First-principles data

r2SCAN meta-GGA predicts that La6CoRu2 (space group P2_1/c, No. 14) has a Ru quadrupolar coupling constant C_Q (absolute value) of 101 MHz and a highest nuclear quadrupole resonance frequency of ruthenium of 30.3 MHz. r2SCAN meta-GGA gives Hf2ZrIrN (space group Cmcm, No. 63) a Zr quadrupolar coupling constant C_Q (absolute value) of 24.4 MHz, a highest nuclear quadrupole resonance frequency of zirconium of 7.30 MHz, an EFG V_zz (N) of -0.55 ×10²¹ V/m², a N-site field-gradient asymmetry parameter of 0.93, a N quadrupolar coupling constant C_Q (absolute value) of 0.271 MHz and a highest nuclear quadrupole resonance frequency of nitrogen of 0.267 MHz. r2SCAN meta-GGA gives ZrCu2 (space group I4/mmm, No. 139) a mean Bader basin volume V_Bader of Zr of 14.7 Å3 and a mean Bader basin volume V_Bader of Cu of 15.5 Å3. r2SCAN + SOC gives BaSrMgP2 (space group Cmc2_1, No. 36) a Seebeck coefficient S (undoped, DOS scattering, 900 K) of -567 μV K⁻¹. r2SCAN with HSE06 band edges gives the α-FeSi2–AlSb (001) interface (remark: this method failed a lab check: a barrier's change between two contacts on one III–V crystal; this method failed a lab check: a barrier's change between two nitrides or other such compounds on Si or Ge) an n-type SBH of 0.95 eV and a p-type SBH of 0.62 eV. r2SCAN with HSE06 band edges gives oxygen on the nitrogen site (O_N) in Y5ScN6 (space group C2/m, No. 12) (Wyckoff position 8j (0.24, 0.34, 0.75), chemical potential limit giving the lowest defect formation energy) (remark: further charges may be stable; Its formation energy is below zero at every Fermi level, so either the crystal takes up this defect in bulk, or a competing phase that would limit it isn't listed) a defect formation energy of the +1 charge state for E_F at the valence band edge of -1.83 eV. r2SCAN+rVV10 gives a (22-1)-oriented surface of Na(H2S)(SeH) (space group C2/m, No. 12) an E_surf of 0.01 J/m^2. r2SCAN meta-GGA predicts that ScCuZnP2 (space group P3m1) has a density of 4.82 g/cc, an E_hull (compound itself excluded from the hull) of -21 meV atom⁻¹ and a cohesive energy of the solid of 4.06 eV/atom. r2SCAN+rVV10 predicts that Ca2Pd3Bi4 (space group I4/mmm, No. 139) has a palladium 4d occupation number per atom of 9.4, a normalized first moment of the occupied Pd 4d projected density of states about E_F of -3.18 eV, a bismuth 6s occupation number per atom of 1.8, a normalized first moment of the occupied Bi 6s projected density of states about E_F of -11.20 eV, a bismuth 6p occupation number per atom of 3.6 and a normalized first moment of the occupied Bi 6p projected density of states about E_F of -3.01 eV. r2SCAN meta-GGA gives CaMg4Pt2 (space group P4_2/mnm, No. 136) a computed E_g^SOC of 0.00 eV. r2SCAN+rVV10, without spin-orbit coupling, over all directions predicts that Zn2TeSe (space group P-4m2) has a conduction-band effective mass of 0.14 m_e. r2SCAN meta-GGA gives MoIrPt (space group Imm2, No. 44) a molybdenum 4d occupation number per atom of 5.1, a normalized first moment of the occupied Mo 4d projected density of states about E_F of -3.08 eV, an iridium 5d occupation number per atom of 7.9, a normalized first moment of the occupied Ir 5d projected density of states about E_F of -3.27 eV, a platinum 5d occupation number per atom of 8.8 and a normalized first moment of the occupied Pt 5d projected density of states about E_F of -4.07 eV. r2SCAN and r2SCAN+rVV10 gives Cs2PoBr6 (space group Fm-3m) a static dielectric constant κ of 6.9. r2SCAN+rVV10 gives C5H11NO2 (space group P2_1/c, No. 14) an average net Bader charge per C atom of 0.51 e, an average net Bader charge per H atom of 0.11 e, an average net Bader charge per O atom of -1.22 e and an average net Bader charge per N atom of -1.31 e. r2SCAN meta-GGA predicts that CaTi(PO4)2 (space group C2/c, No. 15) has an effective electron mass in the b direction of 1.7 m_e and a m_e* at 13° from the (100) plane normal of 40 m_e. HSE06 + SOC predicts that negative charge carriers (e⁻) in CaPtF6 (space group R-3, No. 148) (remark: The electrons are so heavy that they may hop rather than move in bands, which the calculation assumes) has an absolute Seebeck coefficient S(T = 900 K) at doping level N = 1e+18 cm⁻³ of -881 μV K⁻¹, an absolute Seebeck coefficient S(T = 900 K) at doping level N = 1e+19 cm⁻³ of -683 μV K⁻¹, an absolute Seebeck coefficient S(T = 900 K) at doping level N = 1e+20 cm⁻³ of -484 μV K⁻¹ and an absolute Seebeck coefficient S(T = 900 K) at doping level N = 1e+21 cm⁻³ of -285 μV K⁻¹.